When TaSb2 (C2/m) is calculated with PBEsol, the mean distance between the Sb site and its first-shell neighbors is 2.908 angstrom.